Simulation summary

According to DD-RSH-CAM, as a correction to r2SCAN+rVV10, chalcopyrite copper aluminum disulfide(101) surface has a surface IP (DD-RSH-CAM) of 6.88 eV and a surface DD-RSH-CAM electron affinity of 2.98 eV.
At the DD-RSH-CAM, as a correction to r2SCAN+rVV10 level, the (0001) surface of In4Ga3O9(AsO4) [R-3] shows a surface IP (DD-RSH-CAM) of 11.45 eV and a surface DD-RSH-CAM electron affinity of 7.78 eV.